DFT results

## amorphous WSiN (atomic ratio W:Si:N = 56:5:39)
r2SCAN results
remark: a learned potential made the glass
Kubo-Greenwood dc resistivity at T = 300 K: 295 μΩ cm

## amorphous Ni51Ta49
r2SCAN results
remark: a learned potential made the glass
Kubo-Greenwood dc resistivity at T = 300 K: 159 μΩ cm

## amorphous Ta65Ir21Si14
r2SCAN results
remark: a learned potential made the glass
Kubo-Greenwood dc resistivity at T = 300 K: 186 μΩ cm

## amorphous TaNi (atomic ratio Ta:Ni = 51:49)
r2SCAN results
remark: a learned potential made the glass
Kubo-Greenwood dc resistivity at T = 300 K: 154 μΩ cm